[PET-MAD-S 1.6 (machine-learned potential)] GaInO3 (P63/mmc), +1.6% (0001) biaxial strain: E_strained − E_unstrained = 5.518 meV/atom, average in-plane normal stress (+ tensile, − compressive) = 4.643 GPa
[PBE, for the best-conducting or the mean polarisation] CsMo3S3 (P63/m), wavelength: 633, thickness: 10: lowest plasmon energy for the electric field along the most conductive direction or averaged over directions = 0.76 eV, interband onset energy (interband ε₂ = 1, best-conducting or average polarisation) = 1.90 eV
[WC] TiRuCN (P4/mmm): total magnetic moment per atom = 0.05 μ_B/atom
[DFT (PBE)] BGaSb2(11-20) (R3m), thickness t = 6.1 Å: CBM depth below vacuum = 4.00 eV
[DFT (PBEsol)] A15 trimolybdenum silicide (Pm-3n): lattice parameter along the a axis = 4.862 Å, crystallographic density Dx = 9.131 g cm⁻³, avg. NN distance rNN = 2.503 Å; vs observed: a = 4.888 Å (A15), density = 8.7 g/cm³ (A15)
[HSE06@PBE] lithium metatantalate (LiTaO3) (Pnma): theoretical Eg^dir = 4.557 eV; vs observed: LiTaO3 (R3c): smallest direct gap = 4.9 eV (298 K)
[r2SCAN meta-GGA] Be2Ir3Si (P-3m1): r2SCAN resistivity of a square wire of width 8 nm at 300 K = 17.6 μΩ cm
[PET-OMAD-S (machine-learned potential)] alpha-Zr (P63/mmc), at 6 GPa: wavenumber of the lowest-lying optical phonon at the Brillouin zone centre (negative if imaginary) = 54.89 1/cm
[HSE06 hybrid DFT] AlGeTe (R-3m): theoretical bandgap = 1.26 eV
[PBEsol on HSE06 bands with spin–orbit coupling] cubic distrontium silicide (Fm-3m): μn (directional avg., T = 300 K) = 57.39 cm² V⁻¹ s⁻¹, μh (300 K, directional average) = 17.29 cm² V⁻¹ s⁻¹
[HSE06 hybrid DFT] AgZn2InS4 (I-4): theoretical smallest direct band-gap energy Eg,dir = 2.14 eV
[r2SCAN+rVV10] sodium sulfhydrate (NaSH) (P4mm): formation enthalpy = -0.73 eV atom⁻¹; vs observed: NaSH (R-3m): formation enthalpy = -238.9 kJ/mol (298.15 K)
[r2SCAN meta-GGA] C2ScV (R-3m): crystallographic density Dx = 4.77 g cm⁻³, crystal binding energy relative to isolated atoms = 6.55 eV atom⁻¹, density of states at the Fermi level = 0.178 per eV per atom
[r2SCAN meta-GGA] KCuF6 (R-3): crystallographic density Dx = 3.36 g cm⁻³, crystal binding energy relative to isolated atoms = 2.88 eV atom⁻¹
[DFT (PBEsol)] K3O3RbZn (P1): total magnetic moment per atom = 0.00 μ_B/atom
[G0W0 with the Wannier-Mott model (from r2SCAN)] potassium tin trichloride (KSnCl3) (Pnma) (remark: with the binding by the Wannier-Mott model): theoretical optical gap E_opt from G_0W_0 plus the Bethe-Salpeter equation = 3.15 eV